* Hg4Se3S in P3221: r2SCAN+rVV10 cell volume V 614.6 Å³, number of formula units Z 3